In8GaSn5 in I-4 was studied in DFT-r2SCAN, where its states at the Fermi level per eV per atom of its element (In 5s) equals 0.13, its states at the Fermi level per eV per atom of its element (In 5p) equals 0.34, its states at the Fermi level per eV per atom of its element (Ga 4s) equals 0.095, its states at the Fermi level per eV per atom of its element (Ga 4p) equals 0.45, its states at the Fermi level per eV per atom of its element (Sn 5s) equals 0.079 and its states at the Fermi level per eV per atom of its element (Sn 5p) equals 0.57.
quartz-type BAsO4 was studied in DFT-r2SCAN, where its field gradient Vzz (B) equals 0.057 ×10²¹ V/m², its field gradient's asymmetry (B) equals 0.84, its quadrupole coupling size (B) equals 0.056 MHz, its highest NQR line (B) equals 0.031 MHz, its field gradient Vzz (As) equals 3.75 ×10²¹ V/m² and its field gradient's asymmetry (As) equals 0.15.
Within DFT-r2SCAN, La2Mg3Pd2Al in Cm, No. 8 is found to have an elastic constant (C11) of 107 GPa, an elastic constant (C12) of 44.9 GPa, an elastic constant (C13) of 36.2 GPa, an elastic constant (C22) of 93.2 GPa, an elastic constant (C23) of 55.3 GPa and an elastic constant (C33) of 83.5 GPa.
PbLa2TiO6 in P21/c was studied in SevenNet-l3i5 (machine-learned potential), where its lowest optical phonon at the zone centre (negative if imaginary) equals -70.90 cm⁻¹.
LiNp2VO8 in Cmmm was studied in DFT-r2SCAN, where its states at Fermi level with spin-orbit coupling equals 0.16 per eV per atom.
Ra2MnTaO6 in I4/mmm, No. 139 was studied in r2SCAN+U, where its mean Bader charge (Ra) equals 1.62 e, its mean Bader charge (Mn) equals 1.82 e, its mean Bader charge (Ta) equals 2.94 e and its mean Bader charge (O) equals -1.34 e.
Within MEAM (force field), Pt7Ni in Fm-3m (+2% biaxial strain in the (001) plane) is found to have a lowest optical phonon at the zone centre (negative if imaginary) of 76.64 cm⁻¹.
Within DFT-r2SCAN, LuPt2Cu3 in R3m, No. 160 is found to have a plasma frequency of 4.16 eV, a rms Fermi velocity of 5.78 ×10⁵ m/s, a resistivity times mean free path of 16.8 ×10⁻¹⁶ Ω m², a lowest plasma frequency of 4.02 eV, a highest plasma frequency of 4.23 eV and a resistivity times mean free path along best axis of 16.2 ×10⁻¹⁶ Ω m².